Calculated properties

WC-type MoN / DFT (PBEsol) / unit cell volume 19.82 Å³ / number of atoms in the cell 2 / volume per atom 9.912 Å³
Ga₃K₂ [I4/mmm, #139] / r2SCAN+rVV10 / unit cell volume 535.2 Å³ / number of atoms in the cell 20 / volume per atom 26.76 Å³
GeIn₂NiO₆ [P2₁/c, #14] / r2SCAN+U / unit cell volume (20 atoms) 209.6 Å³
Al₄As₃Sb [P-4m2, #115] / PET-OMAD-S (machine-learned potential) / unit cell volume 194.8 Å³ / number of formula units Z 1
Ba₂N₂Os [I4/mmm, #139] / MACE-MPA-0 (machine-learned potential) / unit-cell volume (Z = 2) 238.8 Å³
Cu₃Ga₄LiS₈ [P-4, #81] / r2SCAN meta-GGA / unit cell volume 301.6 Å³ / number of formula units Z 1 / volume per atom 18.85 Å³
In2Al2AsSb3 [P-4m2] / TM / unit cell volume 238.0 Å³ / number of formula units Z 1
O₆Pb₂TiW [C2/m, #12] / HSE06 hybrid DFT / cell volume (Z = 2) 248.8 Å³
AlAs₂Ga₃Sb₂ [Pmm2, #25] / MACE-MPA-0 (machine-learned potential) / unit cell volume 212.9 Å³ / number of formula units Z 1 / volume per atom 26.61 Å³
wolframite-type O₄ScTa [P2/c, #13] / PET-MAD-S 1.6 (machine-learned potential) / cell volume (Z = 2) 139.5 Å³ / volume per atom 11.63 Å³
AuPb₂Si₂ [Aea2, #41] / SevenNet-0 (machine-learned potential) / volume of the conventional unit cell (20 atoms) 467.9 Å³ / volume per atom 23.40 Å³
BaGa₂Mg₄Si [P4/mmm, #123] / PET-MAD-S 1.6 (machine-learned potential) / unit cell volume 191.6 Å³ / number of formula units Z 1
Rb2PH2 [Cm] / r2SCAN meta-GGA / unit cell volume 535.4 Å³ / number of atoms in the cell 20
AsCdLuSe [P6₃mc, #186] / r2SCAN+rVV10 / cell volume V (8 atoms) 203.3 Å³
CaHfGa [P4/nmm] / DFT (PBEsol) / volume of the conventional unit cell 145.8 Å³ / number of formula units Z 2 / volume per atom 24.30 Å³
Cr₂Na₃PdSe₆ [C2/m, #12] / r2SCAN meta-GGA / conventional cell volume (24 atoms) 502.6 Å³
Mg₂SnTe₅Zn₂ [Imm2, #44] / r2SCAN+SOC / volume of the conventional unit cell 674.2 Å³ / number of formula units Z 2 / volume per atom 33.71 Å³
InO₆Sc₃ [R-3, #148] / r2SCAN+D3(BJ) / unit cell volume (hexagonal axes) 730.3 Å³ / number of formula units Z 6 / volume per atom 12.17 Å³
C₂F₆Ni₆Si [P-31m, #162] / r2SCAN+rVV10 / unit cell volume 153.8 Å³ / number of atoms in the cell 15
FeTe₂Zr₆ [P-62m, #189] / SevenNet-l3i5 (machine-learned potential) / unit cell volume 192.7 Å³ / number of atoms in the cell 9
Ni₄Ru₈Ti₃V [I4/mmm, #139] / HSE06 hybrid DFT / unit cell volume 409.9 Å³ / number of formula units Z 2
Cu4Sn3Bi [Pmm2] / DFT (PBEsol) / cell volume V 151.9 Å³ / number of atoms in the cell 8
GaTe₂Tl [I4/mcm, #140] / r2SCAN0 / volume of the conventional unit cell (16 atoms) 504.6 Å³
NbO₅Ta [P2/m, #10] / SevenNet-l3i5 (machine-learned potential) / unit cell volume 200.0 Å³ / number of formula units Z 2 / volume per atom 14.29 Å³